[DFT-PBEsol] Nb4AsP3 (C2, monoclinic): volume of the conventional unit cell = 254.9 Å³, number of formula units Z = 2
[r2SCAN+rVV10] LiP3 (P21/m, monoclinic): volume of the unit cell (Z = 6) = 483.1 Å³
[DFT (LDA)] CaLi2 (I4/mmm, tetragonal): cell volume = 152.8 Å³, number of atoms in the cell = 6
[MACE-MPA-0 (machine-learned potential)] KAgAcScSe4 (P2/m, monoclinic): unit cell volume (Z = 1) = 223.4 Å³
[PET-OMat-S (machine-learned potential)] Sc2MnC2 (C2/m): conventional cell volume = 263.8 Å³, number of atoms in the cell = 20
[HSEsol+SOC] Sc3C2 (P-3m1, trigonal): unit cell volume (Z = 1) = 81.78 Å³
[SevenNet-0 (machine-learned potential)] PdGaAl (F-43m, cubic): unit cell volume = 211.2 Å³, number of formula units Z = 4
[vdW-DF-cx] FrKI2 (R-3m, rhombohedral): cell volume (hexagonal axes) = 614.8 Å³, number of atoms in the cell = 12, volume per atom = 51.23 Å³
[r2SCAN+rVV10] RbYZnS3 (Cmcm, orthorhombic): cell volume (Z = 4) = 605.0 Å³
[DFT (r2SCAN)] InAsS4 (I-4, tetragonal): conventional cell volume = 317.0 Å³, number of atoms in the cell = 12, volume per atom = 26.42 Å³
[DFT (r2SCAN)] Pd3In2S2 (R-3m, rhombohedral): cell volume (hexagonal axes, Z = 3) = 398.4 Å³, volume per atom = 18.97 Å³
[r2SCAN+rVV10] Co2NiCu3As3 (P63/mmc, hexagonal): unit-cell volume = 223.2 Å³, number of atoms in the cell = 18